Calculations on ThCN (C2/m) with r2SCAN+SOC yield a undoped conductivity over relaxation time (best conducting, 900 K) of 0.0025 ×10¹⁸ per Ω m s, a undoped conductivity over relaxation time (second, 900 K) of 0.0015 ×10¹⁸ per Ω m s and a undoped conductivity over relaxation time (third, 900 K) of 7.5e-05 ×10¹⁸ per Ω m s.
With HSE06+SOC, we obtain for PdTeI2 (No. 2) a undoped conductivity over relaxation time (third, 300 K) of 0.00010 ×10¹⁸ per Ω m s, a undoped conductivity over relaxation time (third, 600 K) of 0.030 ×10¹⁸ per Ω m s and a undoped conductivity over relaxation time (third, 900 K) of 0.26 ×10¹⁸ per Ω m s.
With r2SCAN+SOC, we obtain for RbBa4Sb3O (I4/mcm) (remark: The undoped crystal's own electrons and holes change the coefficient by 10 μV/K or more up to 10¹⁸ per cm³ at 900 K, and the second set's often at heavier doping and lower temperature too. Those values hang on the gap, and on giving electrons and holes the same relaxation time. r2SCAN usually makes a gap too narrow. HSE06 gives these bands a gap of 1.51 eV) a undoped conductivity over relaxation time (a, 600 K) of 0.00037 ×10¹⁸ per Ω m s, a undoped conductivity over relaxation time (a, 900 K) of 0.024 ×10¹⁸ per Ω m s, a undoped conductivity over relaxation time (c, 600 K) of 3.8e-05 ×10¹⁸ per Ω m s and a undoped conductivity over relaxation time (c, 900 K) of 0.0021 ×10¹⁸ per Ω m s.
Calculations on HgAg2GeTe2S2 (No. 42) with HSE06+SOC yield a undoped conductivity over relaxation time (a, 300 K) of 0.00037 ×10¹⁸ per Ω m s, a undoped conductivity over relaxation time (a, 600 K) of 0.073 ×10¹⁸ per Ω m s, a undoped conductivity over relaxation time (a, 900 K) of 0.57 ×10¹⁸ per Ω m s, a undoped conductivity over relaxation time (b, 300 K) of 0.00035 ×10¹⁸ per Ω m s, a undoped conductivity over relaxation time (b, 600 K) of 0.066 ×10¹⁸ per Ω m s and a undoped conductivity over relaxation time (b, 900 K) of 0.48 ×10¹⁸ per Ω m s.
With r2SCAN+SOC, we obtain for Ge3TeSe2 (No. 156) (remark: The undoped crystal's own electrons and holes change the coefficient by 10 μV/K or more up to 10¹⁸ per cm³ at 600 K and up to 10¹⁹ at 900 K, and the second set's often at heavier doping and lower temperature too. Those values, of which some even have their sign reversed, hang on the gap, and on giving electrons and holes the same relaxation time. r2SCAN usually makes a gap too narrow. HSE06 gives these bands a gap of 0.55 eV) a undoped conductivity over relaxation time (300 K) of 0.00085 ×10¹⁸ per Ω m s, a undoped conductivity over relaxation time (600 K) of 0.15 ×10¹⁸ per Ω m s and a undoped conductivity over relaxation time (900 K) of 1.1 ×10¹⁸ per Ω m s.
Calculations on Sn2CaS3 (No. 139) with HSE06+SOC yield a undoped conductivity over relaxation time (300 K) of 0.00056 ×10¹⁸ per Ω m s, a undoped conductivity over relaxation time (600 K) of 0.13 ×10¹⁸ per Ω m s and a undoped conductivity over relaxation time (900 K) of 0.93 ×10¹⁸ per Ω m s.
With r2SCAN+SOC, we obtain for InZnYSe3 (No. 63) a undoped conductivity over relaxation time (a, 900 K) of 0.00025 ×10¹⁸ per Ω m s, a undoped conductivity over relaxation time (b, 900 K) of 0.00011 ×10¹⁸ per Ω m s and a undoped conductivity over relaxation time (c, 900 K) of 0.00011 ×10¹⁸ per Ω m s.
Calculations on HgCu2SiTe3Se (No. 8) with HSE06+SOC yield a undoped conductivity over relaxation time (best conducting, 300 K) of 1.4e-05 ×10¹⁸ per Ω m s, a undoped conductivity over relaxation time (best conducting, 600 K) of 0.012 ×10¹⁸ per Ω m s, a undoped conductivity over relaxation time (best conducting, 900 K) of 0.16 ×10¹⁸ per Ω m s, a undoped conductivity over relaxation time (second, 300 K) of 8.5e-06 ×10¹⁸ per Ω m s, a undoped conductivity over relaxation time (second, 600 K) of 0.0076 ×10¹⁸ per Ω m s and a undoped conductivity over relaxation time (second, 900 K) of 0.10 ×10¹⁸ per Ω m s.
With r2SCAN+SOC, we obtain for Sr3GeO (Imma) (remark: The undoped crystal's own electrons and holes change the coefficient by 10 μV/K or more up to 10¹⁸ per cm³ at 600 K and up to 10¹⁹ at 900 K, and the second set's often at heavier doping and lower temperature too. Those values hang on the gap, and on giving electrons and holes the same relaxation time. r2SCAN usually makes a gap too narrow. HSE06 gives these bands a gap of 0.56 eV) a undoped conductivity over relaxation time (a, 300 K) of 0.00043 ×10¹⁸ per Ω m s, a undoped conductivity over relaxation time (a, 600 K) of 0.066 ×10¹⁸ per Ω m s, a undoped conductivity over relaxation time (a, 900 K) of 0.47 ×10¹⁸ per Ω m s, a undoped conductivity over relaxation time (b, 300 K) of 0.00035 ×10¹⁸ per Ω m s, a undoped conductivity over relaxation time (b, 600 K) of 0.058 ×10¹⁸ per Ω m s and a undoped conductivity over relaxation time (b, 900 K) of 0.44 ×10¹⁸ per Ω m s.
Calculations on K2Hg3Ge2S8 (C2) with r2SCAN+SOC yield a undoped conductivity over relaxation time (best conducting, 900 K) of 0.00010 ×10¹⁸ per Ω m s, a undoped conductivity over relaxation time (second, 900 K) of 7.9e-05 ×10¹⁸ per Ω m s and a undoped conductivity over relaxation time (third, 900 K) of 4.9e-05 ×10¹⁸ per Ω m s.
With r2SCAN+SOC, we obtain for ordered In0.5Ga0.5N (No. 122) (remark: The undoped crystal's own electrons and holes change the coefficient by 10 μV/K or more up to 10¹⁹ per cm³ at 900 K, and the second set's often at heavier doping and lower temperature too. Those values hang on the gap, and on giving electrons and holes the same relaxation time. r2SCAN usually makes a gap too narrow. HSE06 gives these bands a gap of 1.50 eV) a undoped conductivity over relaxation time (600 K) of 0.0033 ×10¹⁸ per Ω m s and a undoped conductivity over relaxation time (900 K) of 0.076 ×10¹⁸ per Ω m s.
With r2SCAN+SOC, we obtain for PdBaF4 (No. 140) (remark: The undoped crystal's own electrons and holes change the coefficient by 10 μV/K or more up to 10¹⁸ per cm³ at 900 K, and the second set's often at heavier doping and lower temperature too. Those values hang on the gap, and on giving electrons and holes the same relaxation time. r2SCAN usually makes a gap too narrow. HSE06 gives these bands a gap of 3.75 eV; The holes are so heavy that they may hop rather than move in bands, which the calculation assumes) a undoped conductivity over relaxation time (a, 900 K) of 0.00012 ×10¹⁸ per Ω m s and a undoped conductivity over relaxation time (c, 900 K) of 0.00024 ×10¹⁸ per Ω m s.